First-principles data

We ran rev-vdW-DF2 on rhombohedral SbI3 (R-3) and found that its magnetic moment is 0.00 μB/formula unit.

We ran r²SCAN on Ti4TaZn5 (P4/mmm) and found that its net moment is 0.00 μB/formula unit.

When CrRh₄ (I4/m, #87) is calculated with rev-vdW-DF2, the net magnetic moment is 1.55 μB/formula unit.

When iron thioaluminate (P3̄m1, #164) is calculated with r2SCAN+rVV10, the magnetic moment is 0.00 μB per formula unit.

When TiTaNbC₃ (Imm2, #44) is calculated with r²SCAN, the net moment per formula unit is 0.00 μB.

When Sc₂NiGa₂ (Amm2, #38) is calculated with r²SCAN, the magnetic moment per formula unit is 0.00 μB.

We ran r2SCAN+D4 on La₂CCl₂ (R3̄m, #166) and found that its total magnetic moment per formula unit is 0.00 μB.

When tin arsenide (Pm3̄m, #221) is calculated with r²SCAN, the magnetic moment is 0.00 μB/formula unit.

We ran r²SCAN on cubic BaSnO3 (Pm-3m) and found that its total magnetization per formula unit is 0.00 μ_B.

When CuRh₂Zn (I4̄m2, #119) is calculated with GGA-PBEsol, the net moment is 0.41 μB/formula unit.

When MgLa₂MoO₆ (R3̄, #148) is calculated with AM05+SOC (remark: another spin order may be lower), the magnetic moment is 1.99 μB per formula unit.

When half-Heusler CaAuBi is calculated with GGA-PBEsol, the magnetic moment is 0.00 μB per formula unit.

When Fe₂TiIn (Fm3̄m, #225) is calculated with revTPSS, the net magnetic moment is 0.9 μB/formula unit.

We ran r²SCAN on Fe₅Pt₃ (Cmmm, #65) and found that its net moment is 16.45 μB/formula unit.

We ran HSE06+D3 on BiSbTeSe2 (R3m) and found that its net magnetic moment is 0.00 μB/formula unit.

We ran GGA-PBEsol on Y₄Ge₃ (I4̄3d, #220) and found that its net moment per formula unit is 0.00 μB.